Simulation summary

Q: What does r2SCAN give for Al5N2P2As (R3m, No. 160)?
A: The unit-cell volume (hexagonal axes) is 497.2 Å³ and the number of atoms in the cell is 30.

Q: What does r2SCAN give for In2Al5P3As4 (R3m, No. 160)?
A: The cell volume (hexagonal axes, 42 atoms) is 980.0 Å³.

Q: What does PBEsol give for cubic K2TeCl6 (Fm-3m)?
A: The unit-cell volume (36 atoms) is 1024 Å³.

Task: estimate the rigid-ion Morse (force field) result for TiSi2O6 (C2, No. 5).
Answer: unit cell volume 258.6 Å³ and number of atoms in the cell 18

Q: What does HISS give for Zr3SiAs (Cmcm, No. 63)?
A: The unit-cell volume is 412.5 Å³, the number of formula units Z is 4 and the volume per atom is 20.62 Å³.

Q: What does r²SCAN+D4 give for NbMn2 (P63/mmc)?
A: The cell volume is 174.6 Å³, the number of formula units Z is 4 and the volume per atom is 14.55 Å³.

Q: What does PBE give for LiPbGaF6 (P-31c, No. 163)?
A: The unit cell volume is 256.0 Å³ and the number of formula units Z is 2.

Task: estimate the r²SCAN+rVV10 result for BeAs2 (I4122, No. 98).
Answer: unit cell volume 214.8 Å³ and number of atoms in the cell 12

Task: estimate the r²SCAN+rVV10 result for MgSiN2 (R3m, No. 160).
Answer: volume of the unit cell (hexagonal axes, 12 atoms) 128.9 Å³

Task: estimate the PBE result for B2 CdAu (Pm-3m).
Answer: volume of the unit cell (Z = 1) 38.84 Å³ and volume per atom 19.42 Å³

Task: estimate the HSE06 result for K3CoO2(O2) (Pmma, No. 51).
Answer: cell volume (16 atoms) 323.2 Å³

Q: What does r²SCAN+rVV10 give for Li2TlBi (Fm-3m)?
A: The unit cell volume (Z = 4) is 358.4 Å³.

Q: What does r2SCAN give for NiPt3Si2 (P-62m)?
A: The unit cell volume is 244.6 Å³, the number of atoms in the cell is 18 and the volume per atom is 13.59 Å³.

Task: estimate the r2SCAN result for Sc3Si5 (P-62m, No. 189).
Answer: unit cell volume (Z = 1) 133.6 Å³ and volume per atom 16.70 Å³

Task: estimate the PET-MAD-S 1.6 (machine-learned potential) result for half-Heusler HfPdSn.
Answer: cell volume 252.1 Å³, number of formula units Z 4 and volume per atom 21.01 Å³

Task: estimate the HSE06 result for LaCr2SiGeC (P4mm, No. 99).
Answer: conventional cell volume 92.96 Å³, number of formula units Z 1 and volume per atom 15.49 Å³

Task: estimate the PBEsol result for Mn2Co5Si (Pbam) (remark: doubtful: it relaxed to a cell whose proportions differ from the given one's by over 8%).
Answer: unit cell volume 166.8 Å³ and number of formula units Z 2

Q: What does CHGNet 0.3.0 (machine-learned potential) give for β-K2Hg3Ge2S8?
A: The unit cell volume is 839.6 Å³ and the number of atoms in the cell is 30.

Task: estimate the LDA result for Na2Hg2CS (P-6m2, No. 187).
Answer: volume of the conventional unit cell 118.6 Å³ and number of atoms in the cell 6

Q: What does SevenNet-l3i5 (machine-learned potential) give for RuNiGe2 (P21, No. 4)?
A: The volume of the unit cell is 111.7 Å³ and the number of atoms in the cell is 8.

Q: What does r2SCAN give for CoAg2CuSn4 (P3m1)?
A: The unit-cell volume is 161.2 Å³ and the number of formula units Z is 1.

Task: estimate the PBEsol result for InGa3P2As2 (Cm).
Answer: cell volume 362.0 Å³ and number of formula units Z 2

Task: estimate the r²SCAN+U result for Mg3Ni3MnO8 (R-3m, No. 166).
Answer: unit cell volume (hexagonal axes, 45 atoms) 437.0 Å³

Task: estimate the SevenNet-0+D3(BJ) (machine-learned potential) result for Rb2AuH5 (I4mm) (remark: doubtful: it relaxed to a cell whose proportions differ from the given one's by over 8%).
Answer: volume of the unit cell (16 atoms) 300.1 Å³ and volume per atom 18.76 Å³